Pb3CuGe5O14 (C2/c, No. 15)
functional: r²SCAN
elongation of the Wulff shape: 1.23
equilibrium morphology flatness: 1.01
area fraction of the dominant facet family in the Wulff shape: 40 %
⟨γ⟩_Wulff: 0.82 J m-2
nanoparticle formation energy (size 5 nm): -1.519 eV per atom
sphericity of the Wulff shape: 0.91

MgTe (F-43m)
functional: r2SCAN+rVV10
elongation of the Wulff shape: 1
equilibrium morphology flatness: 1
area fraction of the dominant facet family in the Wulff shape: 99 %
⟨γ⟩_Wulff: 0.472 J m-2
nanoparticle formation energy (size 5 nm): -0.899 eV per atom
sphericity of the Wulff shape: 0.91